When CsK2CeBr8 (P2/m, no. 10) is calculated with r2SCAN+rVV10, the g(EF) is 0.14 per eV per atom.